{"formula": "FeCo₂ (101) surface", "sg": "No. 140", "case": "6.8 Å film", "xc": "TASK", "near-Fermi-level density of states (DOS, window half-width ≈ 0.2 eV) [states/eV per atom]": 0.794, "electron spin polarization in an energy window around EF [%]": -67.13, "largest atomic spin magnetic moment [μB]": 3.174}
{"formula": "SbAl₃N₂P₂", "sg": "No. 156", "xc": "r²SCAN", "near-Fermi-level density of states (DOS, window half-width ≈ 0.2 eV) [states/eV per atom]": 0.173}
{"formula": "Y₄SrSe₅", "sg": "No. 166", "xc": "vdW-DF3-opt2", "near-Fermi-level density of states (DOS, window half-width ≈ 0.2 eV) [states/eV per atom]": 0.399}
{"formula": "CuMoNbTi", "sg": "No. 216", "case": "+1% biaxial strain in the (001) plane", "xc": "r2SCAN+SOC", "near-Fermi-level density of states (DOS, window half-width ≈ 0.2 eV) [states/eV per atom]": 0.948, "average band velocity magnitude at EF [10⁵ m/s]": 3.421, "energy relative to the unstrained structure [meV atom⁻¹]": 1.721, "mean in-plane normal stress in the tension-positive convention [GPa]": 1.846}
{"formula": "Nb5W4Co", "sg": "P4/mmm", "xc": "optB88-vdW", "remark": "not the ground state; doubtful", "near-Fermi-level density of states (DOS, window half-width ≈ 0.2 eV) [states/eV per atom]": 0.802}
{"formula": "CrC₂", "sg": "No. 191", "xc": "GGA-PBEsol", "remark": "not the ground state", "near-Fermi-level density of states (DOS, window half-width ≈ 0.2 eV) [states/eV per atom]": 0.705, "average band velocity magnitude at EF [10⁵ m/s]": 2.647, "electron spin polarization in an energy window around EF [%]": 34.95, "largest atomic spin magnetic moment [μB]": 1.910}
{"formula": "Al₆PtSi₂", "sg": "No. 189", "xc": "MS-B86bl", "near-Fermi-level density of states (DOS, window half-width ≈ 0.2 eV) [states/eV per atom]": 0.255}
{"formula": "CoErC", "sg": "No. 131", "case": "-0.8% uniaxial strain along [100]", "xc": "GGA-PBEsol", "remark": "doubtful", "near-Fermi-level density of states (DOS, window half-width ≈ 0.2 eV) [states/eV per atom]": 1.906, "energy relative to the unstrained structure [meV atom⁻¹]": 1.004}
{"formula": "Ag₄TiSc", "sg": "No. 123", "xc": "HSE12", "near-Fermi-level density of states (DOS, window half-width ≈ 0.2 eV) [states/eV per atom]": 0.262, "electron spin polarization in an energy window around EF [%]": -0.23, "largest atomic spin magnetic moment [μB]": 1.035}
{"formula": "AgPt", "sg": "No. 166", "case": "+0.5% biaxial strain in the (0001) plane", "xc": "MS1", "near-Fermi-level density of states (DOS, window half-width ≈ 0.2 eV) [states/eV per atom]": 0.736, "average band velocity magnitude at EF [10⁵ m/s]": 4.933, "energy relative to the unstrained structure [meV atom⁻¹]": 0.851, "mean in-plane normal stress in the tension-positive convention [GPa]": 1.700}
{"formula": "Cr₃MoNbC₂", "sg": "No. 8", "xc": "HSE", "remark": "doubtful: the average over energy may be far from the value at the Fermi level itself, and can even change the other way", "near-Fermi-level density of states (DOS, window half-width ≈ 0.2 eV) [states/eV per atom]": 0.392}
{"formula": "Ga₅PtSc₃", "sg": "No. 189", "xc": "r²SCAN", "near-Fermi-level density of states (DOS, window half-width ≈ 0.2 eV) [states/eV per atom]": 0.228}
{"formula": "TiPt3", "case": "(100) film, about 8 Å thick, with Ni for the outermost Pt", "xc": "r²SCAN", "near-Fermi-level density of states (DOS, window half-width ≈ 0.2 eV) [states/eV per atom]": 1.007}
{"formula": "MoNbGe₂Si₂", "sg": "No. 38", "xc": "rev-vdW-DF2", "near-Fermi-level density of states (DOS, window half-width ≈ 0.2 eV) [states/eV per atom]": 0.311}
{"formula": "PbBePSb", "sg": "No. 9", "xc": "HSE", "near-Fermi-level density of states (DOS, window half-width ≈ 0.2 eV) [states/eV per atom]": 0.030, "arithmetic mean of the Voigt and Reuss shear moduli [GPa]": 38.16, "Young's modulus (Voigt–Reuss–Hill average) [GPa]": 94.07, "ν (Hill average)": 0.233, "vL (polycrystal) [km s⁻¹]": 4.181, "transverse wave speed cT in a polycrystalline solid [km s⁻¹]": 2.468}
{"formula": "NbHfC₂", "sg": "No. 123", "xc": "r²SCAN", "near-Fermi-level density of states (DOS, window half-width ≈ 0.2 eV) [states/eV per atom]": 0.281, "average band velocity magnitude at EF [10⁵ m/s]": 7.560}
{"formula": "Sn₂InZr", "sg": "No. 123", "xc": "HSE", "near-Fermi-level density of states (DOS, window half-width ≈ 0.2 eV) [states/eV per atom]": 0.607, "average band velocity magnitude at EF [10⁵ m/s]": 5.805}
{"formula": "Pt₂Si₃", "sg": "No. 164", "xc": "MGGAC", "near-Fermi-level density of states (DOS, window half-width ≈ 0.2 eV) [states/eV per atom]": 0.391}
{"formula": "In₂Mg₂Ca₃ (100) surface", "sg": "No. 71", "case": "9.3 Å film", "xc": "HSE12s", "near-Fermi-level density of states (DOS, window half-width ≈ 0.2 eV) [states/eV per atom]": 0.533}
{"formula": "Ir₂SrP₂", "sg": "No. 139", "case": "+3% uniaxial strain along [110], other dimensions held", "xc": "HSE", "near-Fermi-level density of states (DOS, window half-width ≈ 0.2 eV) [states/eV per atom]": 0.335, "energy relative to the unstrained structure [meV atom⁻¹]": 16.21, "uniaxial tensile stress (negative in compression) [GPa]": 8.906}
{"formula": "LiPt₂B", "sg": "No. 164", "xc": "HSE", "near-Fermi-level density of states (DOS, window half-width ≈ 0.2 eV) [states/eV per atom]": 0.187, "average band velocity magnitude at EF [10⁵ m/s]": 7.291}
{"formula": "RuTa₃CN₃", "sg": "No. 6", "xc": "optPBE-vdW", "near-Fermi-level density of states (DOS, window half-width ≈ 0.2 eV) [states/eV per atom]": 0.225}
{"formula": "LaFeO3", "sg": "Pm-3m", "xc": "WC", "near-Fermi-level density of states (DOS, window half-width ≈ 0.2 eV) [states/eV per atom]": 0.453, "electron spin polarization in an energy window around EF [%]": -56.77, "largest atomic spin magnetic moment [μB]": 2.570, "observed": "LaFeO3 (Pnma): ordered moment 4.6 μB (for Fe)"}
{"formula": "ScY₂MgN", "sg": "No. 123", "xc": "WC", "near-Fermi-level density of states (DOS, window half-width ≈ 0.2 eV) [states/eV per atom]": 0.716}